According to r²SCAN+U, RaMn2O4 [P2_1/m] has a sizes of spin moments (with spin-orbit coupling, Mn) of 3.30 μB.
According to r²SCAN+U, CeHfV2O6 [P1] has a sizes of spin moments (with spin-orbit coupling, Ce) of 0.89 μB.
According to r²SCAN+U, AcCrOsO6 [P312] has a sizes of spin moments (with spin-orbit coupling, Cr) of 2.31 μB and a sizes of spin moments (with spin-orbit coupling, Os) of 0.82 μB.
According to DFT (r2SCAN), MnRhIr2 [I4/mmm] has a sizes of spin moments (with spin-orbit coupling, Mn) of 3.57 μB.